According to r2SCAN+rVV10, sodium iodide (100) [Fm-3m] covered by gold(100) [Fm-3m] has a shortest film–substrate distance of 3.01 Å and an interfacial dipole energy of 1.02 eV.

At the r2SCAN+rVV10 level, AlGa3N4(010) [Cm] [wurtzite (11-20)] covered by gold(100) [Fm-3m] shows a shortest film–substrate distance of 2.17 Å and an interfacial dipole energy of 0.380 eV.

According to r2SCAN+rVV10, calcium chloride (010) [Pnnm] covered by silver(111) [Fm-3m] has a shortest film–substrate distance of 2.80 Å and an interfacial dipole energy of -0.485 eV.

According to r2SCAN+rVV10, titanium trisulfide (001) [P21/m] covered by V3Ge(100) [Pm-3n] has a shortest film–substrate distance of 2.25 Å and an interfacial dipole energy of -1.08 eV.

According to r2SCAN+rVV10, P21/m Ta2Se3(10-1) on Pmc21 AlInN2(010) [wurtzite (10-10)] has a shortest film–substrate distance of 1.85 Å and an interfacial dipole energy of 0.00848 eV.

At the r2SCAN+rVV10 level, germanium monosulfide (001) [Pnma] covered by actinium dihydride (111) [Fm-3m] shows a shortest film–substrate distance of 2.90 Å and an interfacial dipole energy of -2.04 eV.

According to r2SCAN+rVV10, P63/mmc Zr(0001) on R-3m RbLuO2(0001) has a shortest film–substrate distance of 4.00 Å and an interfacial dipole energy of 2.84 eV.

According to r2SCAN+rVV10, zinc gallium selenide (100) [I-4] covered by copper(100) [Fm-3m] has a shortest film–substrate distance of 2.32 Å and an interfacial dipole energy of -1.01 eV.